DFT results

Within r²SCAN, tetragonal K₄IrO₅ in I4 (remark: the crystal is unstable) is found to have a ΔE for O₂ release of 1.77 eV per molecule.